compound & symmetry & method & permittivity at 633 nm (ε1) & permittivity at 633 nm (ε2) \\
\hline
BaCaAu$_{2}$Ga$_{2}$ & P-3m1 & r²SCAN & -4.0 & 18 \\